Calculated properties

Calculations on BaAg2TiSe3S (space group P1, #1) with r2SCAN + SOC (remark: The undoped crystal's own electrons and holes change the coefficient by 10 μV/K or more up to 10¹⁸ per cm³ at 900 K, and the second set's often at heavier doping and lower temperature too. Those values hang on the gap, and on giving electrons and holes the same relaxation time. r2SCAN usually makes a gap too narrow. HSE06 gives these bands a gap of 1.33 eV) yield an undoped Seebeck coefficient at 600 K in the density-of-states scattering model of 625 μV K⁻¹ and an undoped Seebeck coefficient at 900 K in the density-of-states scattering model of 428 μV K⁻¹. Calculations on LaAs2 (space group P2_1/c, #14) with r2SCAN + SOC (remark: The undoped crystal's own electrons and holes change the coefficient by 10 μV/K or more up to 10¹⁸ per cm³ at 300 K, up to 10¹⁹ at 600 K and up to 10²⁰ at 900 K, and the second set's often at heavier doping and lower temperature too. Those values, of which some even have their sign reversed, hang on the gap, and on giving electrons and holes the same relaxation time. r2SCAN usually makes a gap too narrow. HSE06 gives these bands a gap of 0.37 eV) yield an undoped Seebeck coefficient at 300 K in the density-of-states scattering model of -21 μV K⁻¹, an undoped Seebeck coefficient at 600 K in the density-of-states scattering model of -54 μV K⁻¹ and an undoped Seebeck coefficient at 900 K in the density-of-states scattering model of -68 μV K⁻¹. Calculations on Mg2Ga2Se5 (space group P-3m1, #164) with r2SCAN + SOC (remark: The undoped crystal's own electrons and holes change the coefficient by 10 μV/K or more up to 10¹⁸ per cm³ at 900 K, and the second set's often at heavier doping and lower temperature too. Those values hang on the gap, and on giving electrons and holes the same relaxation time. r2SCAN usually makes a gap too narrow. HSE06 gives these bands a gap of 1.24 eV) yield an undoped Seebeck coefficient at 600 K in the density-of-states scattering model of -702 μV K⁻¹ and an undoped Seebeck coefficient at 900 K in the density-of-states scattering model of -471 μV K⁻¹. With HSE06 + SOC, we obtain for Mg3Ta6O11 (space group P-3m1) an undoped Seebeck coefficient at 600 K in the density-of-states scattering model of 194 μV K⁻¹ and an undoped Seebeck coefficient at 900 K in the density-of-states scattering model of -19 μV K⁻¹. With HSE06 + SOC, we obtain for BaSr2CaSb2O (space group I4mm, #107) an undoped Seebeck coefficient at 600 K in the density-of-states scattering model of -696 μV K⁻¹ and an undoped Seebeck coefficient at 900 K in the density-of-states scattering model of -501 μV K⁻¹. Calculations on BaSr3Bi2O (space group I4mm, #107) with r2SCAN + SOC (remark: The undoped crystal's own electrons and holes change the coefficient by 10 μV/K or more up to 10¹⁹ per cm³ at 900 K, and the second set's often at heavier doping and lower temperature too. Those values hang on the gap, and on giving electrons and holes the same relaxation time. r2SCAN usually makes a gap too narrow. HSE06 gives these bands a gap of 0.68 eV) yield an undoped Seebeck coefficient at 300 K in the density-of-states scattering model of -265 μV K⁻¹, an undoped Seebeck coefficient at 600 K in the density-of-states scattering model of -151 μV K⁻¹ and an undoped Seebeck coefficient at 900 K in the density-of-states scattering model of -105 μV K⁻¹. Calculations on LiSi (space group I41/a) with HSE06 + SOC yield an undoped Seebeck coefficient at 300 K in the density-of-states scattering model of 234 μV K⁻¹, an undoped Seebeck coefficient at 600 K in the density-of-states scattering model of 81 μV K⁻¹ and an undoped Seebeck coefficient at 900 K in the density-of-states scattering model of 37 μV K⁻¹. Calculations on CuPtPS2 (space group Cmc2_1, #36) with r2SCAN + SOC (remark: The undoped crystal's own electrons and holes change the coefficient by 10 μV/K or more up to 10¹⁹ per cm³ at 300 K, up to 10¹⁹ at 600 K and up to 10²⁰ at 900 K, and the second set's often at heavier doping and lower temperature too. Those values, of which some even have their sign reversed, hang on the gap, and on giving electrons and holes the same relaxation time. r2SCAN usually makes a gap too narrow. HSE06 gives these bands a gap of 0.71 eV) yield an undoped Seebeck coefficient at 300 K in the density-of-states scattering model of 36 μV K⁻¹, an undoped Seebeck coefficient at 600 K in the density-of-states scattering model of 113 μV K⁻¹ and an undoped Seebeck coefficient at 900 K in the density-of-states scattering model of 102 μV K⁻¹. Calculations on SrMg2Sb2 (space group P-3m1, #164) with HSE06 + SOC yield an undoped Seebeck coefficient at 600 K in the density-of-states scattering model of 272 μV K⁻¹ and an undoped Seebeck coefficient at 900 K in the density-of-states scattering model of 141 μV K⁻¹. Calculations on Hg2CdSeS2 (space group Cmc2_1, #36) with r2SCAN + SOC (remark: The undoped crystal's own electrons and holes change the coefficient by 10 μV/K or more up to 10¹⁹ per cm³ at 600 K and up to 10²⁰ at 900 K, and the second set's often at heavier doping and lower temperature too. Those values, of which some even have their sign reversed, hang on the gap, and on giving electrons and holes the same relaxation time. r2SCAN usually makes a gap too narrow. HSE06 gives these bands a gap of 0.79 eV) yield an undoped Seebeck coefficient at 300 K in the density-of-states scattering model of -397 μV K⁻¹, an undoped Seebeck coefficient at 600 K in the density-of-states scattering model of -172 μV K⁻¹ and an undoped Seebeck coefficient at 900 K in the density-of-states scattering model of -111 μV K⁻¹. Calculations on AgCuCdSiTe4 (space group I-4) with HSE06 + SOC yield an undoped Seebeck coefficient at 600 K in the density-of-states scattering model of -766 μV K⁻¹ and an undoped Seebeck coefficient at 900 K in the density-of-states scattering model of -493 μV K⁻¹. With HSE06 + SOC, we obtain for Ba2Ca2Bi2Se (space group I4/mmm) an undoped Seebeck coefficient at 300 K in the density-of-states scattering model of -300 μV K⁻¹, an undoped Seebeck coefficient at 600 K in the density-of-states scattering model of -181 μV K⁻¹ and an undoped Seebeck coefficient at 900 K in the density-of-states scattering model of -112 μV K⁻¹. With r2SCAN + SOC, we obtain for BaLaAuTe3 (space group Cmcm) (remark: The undoped crystal's own electrons and holes change the coefficient by 10 μV/K or more up to 10¹⁸ per cm³ at 900 K, and the second set's often at heavier doping and lower temperature too. Those values hang on the gap, and on giving electrons and holes the same relaxation time. r2SCAN usually makes a gap too narrow. HSE06 gives these bands a gap of 1.17 eV) an undoped Seebeck coefficient at 600 K in the density-of-states scattering model of 471 μV K⁻¹ and an undoped Seebeck coefficient at 900 K in the density-of-states scattering model of 224 μV K⁻¹. Calculations on LaAuGe (space group P6_3mc, #186) with r2SCAN + SOC (remark: The undoped crystal's own electrons and holes change the coefficient by 10 μV/K or more up to 10²⁰ per cm³ at 300 K, up to 10²⁰ at 600 K and up to 10²¹ at 900 K, and the second set's often at heavier doping and lower temperature too. Those values, of which some even have their sign reversed, hang on the overlap, and on giving electrons and holes the same relaxation time. r2SCAN can close a real gap) yield an undoped Seebeck coefficient at 300 K in the density-of-states scattering model of 53 μV K⁻¹, an undoped Seebeck coefficient at 600 K in the density-of-states scattering model of 85 μV K⁻¹ and an undoped Seebeck coefficient at 900 K in the density-of-states scattering model of 75 μV K⁻¹. Calculations on BaCa2Bi2 (space group P-3m1, #164) with HSE06 + SOC yield an undoped Seebeck coefficient at 900 K in the density-of-states scattering model of -218 μV K⁻¹. Calculations on CaAg2F8 (space group I422, #97) with r2SCAN + SOC yield an undoped Seebeck coefficient at 900 K in the density-of-states scattering model of 85 μV K⁻¹. Calculations on 2H-WTe2 with r2SCAN + SOC (remark: The undoped crystal's own electrons and holes change the coefficient by 10 μV/K or more up to 10¹⁹ per cm³ at 900 K, and the second set's often at heavier doping and lower temperature too. Those values hang on the gap, and on giving electrons and holes the same relaxation time. r2SCAN usually makes a gap too narrow. HSE06 gives these bands a gap of 0.98 eV) yield an undoped Seebeck coefficient at 600 K in the density-of-states scattering model of 289 μV K⁻¹ and an undoped Seebeck coefficient at 900 K in the density-of-states scattering model of 163 μV K⁻¹. Calculations on Ga2Se2S (space group Cc, #9) with r2SCAN + SOC yield an undoped Seebeck coefficient at 900 K in the density-of-states scattering model of -883 μV K⁻¹. With HSE06 + SOC, we obtain for Bi2O2Se (space group C2/c, #15) an undoped Seebeck coefficient at 900 K in the density-of-states scattering model of -787 μV K⁻¹. Calculations on Ca3Ga2P4 (space group C2/c, #15) with r2SCAN + SOC yield an undoped Seebeck coefficient at 900 K in the density-of-states scattering model of 699 μV K⁻¹. Calculations on CsAuCl4 (space group C2/c, #15) with r2SCAN + SOC yield an undoped Seebeck coefficient at 900 K in the density-of-states scattering model of -375 μV K⁻¹. With r2SCAN + SOC, we obtain for β-FeSi2 (remark: The undoped crystal's own electrons and holes change the coefficient by 10 μV/K or more up to 10¹⁹ per cm³ at 900 K, and the second set's often at heavier doping and lower temperature too. Those values hang on the gap, and on giving electrons and holes the same relaxation time. HSE06 gives these bands a gap of 1.60 eV) an undoped Seebeck coefficient at 600 K in the density-of-states scattering model of 736 μV K⁻¹ and an undoped Seebeck coefficient at 900 K in the density-of-states scattering model of 486 μV K⁻¹. With r2SCAN + SOC, we obtain for ordered Ba0.5Ca0.5As (space group P-62m, #189) (remark: The undoped crystal's own electrons and holes change the coefficient by 10 μV/K or more up to 10¹⁹ per cm³ at 300 K, up to 10²⁰ at 600 K and up to 10²⁰ at 900 K, and the second set's often at heavier doping and lower temperature too. Those values, of which some even have their sign reversed, hang on the gap, and on giving electrons and holes the same relaxation time. r2SCAN usually makes a gap too narrow. HSE06 gives these bands a gap of 0.46 eV) an undoped Seebeck coefficient at 300 K in the density-of-states scattering model of -64 μV K⁻¹, an undoped Seebeck coefficient at 600 K in the density-of-states scattering model of -107 μV K⁻¹ and an undoped Seebeck coefficient at 900 K in the density-of-states scattering model of -168 μV K⁻¹. With r2SCAN + SOC, we obtain for Ga2TeSe2 (space group I41md) an undoped Seebeck coefficient at 900 K in the density-of-states scattering model of -444 μV K⁻¹. With HSE06 + SOC, we obtain for rock-salt SrPo an undoped Seebeck coefficient at 900 K in the density-of-states scattering model of 177 μV K⁻¹. With HSE06 + SOC, we obtain for AsSe2 (space group C2/m) an undoped Seebeck coefficient at 600 K in the density-of-states scattering model of -797 μV K⁻¹ and an undoped Seebeck coefficient at 900 K in the density-of-states scattering model of -511 μV K⁻¹. With r2SCAN + SOC, we obtain for Hf2Ni2AlSb (space group I-42d, #122) (remark: The undoped crystal's own electrons and holes change the coefficient by 10 μV/K or more up to 10¹⁹ per cm³ at 600 K and up to 10²⁰ at 900 K, and the second set's often at heavier doping and lower temperature too. Those values, of which some even have their sign reversed, hang on the gap, and on giving electrons and holes the same relaxation time. HSE06 gives these bands a gap of 0.59 eV) an undoped Seebeck coefficient at 300 K in the density-of-states scattering model of -886 μV K⁻¹, an undoped Seebeck coefficient at 600 K in the density-of-states scattering model of -502 μV K⁻¹ and an undoped Seebeck coefficient at 900 K in the density-of-states scattering model of -370 μV K⁻¹. With r2SCAN + SOC, we obtain for SrCuScTe2S (space group Cmcm) (remark: The undoped crystal's own electrons and holes change the coefficient by 10 μV/K or more up to 10¹⁸ per cm³ at 600 K and up to 10¹⁹ at 900 K, and the second set's often at heavier doping and lower temperature too. Those values hang on the gap, and on giving electrons and holes the same relaxation time. r2SCAN usually makes a gap too narrow. HSE06 gives these bands a gap of 0.90 eV) an undoped Seebeck coefficient at 300 K in the density-of-states scattering model of 160 μV K⁻¹, an undoped Seebeck coefficient at 600 K in the density-of-states scattering model of 20 μV K⁻¹ and an undoped Seebeck coefficient at 900 K in the density-of-states scattering model of -14 μV K⁻¹. With r2SCAN + SOC, we obtain for La2AuAs2O (space group C2/m, #12) (remark: The undoped crystal's own electrons and holes change the coefficient by 10 μV/K or more up to 10¹⁹ per cm³ at 300 K, up to 10²⁰ at 600 K and up to 10²⁰ at 900 K, and the second set's often at heavier doping and lower temperature too. Those values, of which some even have their sign reversed, hang on the gap, and on giving electrons and holes the same relaxation time. r2SCAN usually makes a gap too narrow. HSE06 gives these bands a gap of 0.27 eV) an undoped Seebeck coefficient at 300 K in the density-of-states scattering model of 23 μV K⁻¹, an undoped Seebeck coefficient at 600 K in the density-of-states scattering model of 83 μV K⁻¹ and an undoped Seebeck coefficient at 900 K in the density-of-states scattering model of 98 μV K⁻¹. Calculations on ordered GaSb0.25As0.75 (space group P-43m, #215) with HSE06 + SOC yield an undoped Seebeck coefficient at 600 K in the density-of-states scattering model of -563 μV K⁻¹ and an undoped Seebeck coefficient at 900 K in the density-of-states scattering model of -370 μV K⁻¹. Calculations on YbCuBi (space group P6_3mc, #186) with r2SCAN + SOC (remark: The undoped crystal's own electrons and holes change the coefficient by 10 μV/K or more up to 10²¹ per cm³ at 300 K, up to 10²¹ at 600 K and up to 10²¹ at 900 K, and the second set's often at heavier doping and lower temperature too. Those values, of which some even have their sign reversed, hang on the overlap, and on giving electrons and holes the same relaxation time. r2SCAN can close a real gap. HSE06 gives these bands no gap) yield an undoped Seebeck coefficient at 300 K in the density-of-states scattering model of -81 μV K⁻¹, an undoped Seebeck coefficient at 600 K in the density-of-states scattering model of -71 μV K⁻¹ and an undoped Seebeck coefficient at 900 K in the density-of-states scattering model of -55 μV K⁻¹. Calculations on IrBiP (space group P2_1/c, #14) with r2SCAN + SOC (remark: The undoped crystal's own electrons and holes change the coefficient by 10 μV/K or more up to 10¹⁸ per cm³ at 300 K, up to 10¹⁹ at 600 K and up to 10²⁰ at 900 K, and the second set's often at heavier doping and lower temperature too. Those values, of which some even have their sign reversed, hang on the gap, and on giving electrons and holes the same relaxation time. r2SCAN usually makes a gap too narrow. HSE06 gives these bands a gap of 0.44 eV) yield an undoped Seebeck coefficient at 300 K in the density-of-states scattering model of -76 μV K⁻¹, an undoped Seebeck coefficient at 600 K in the density-of-states scattering model of -99 μV K⁻¹ and an undoped Seebeck coefficient at 900 K in the density-of-states scattering model of -91 μV K⁻¹.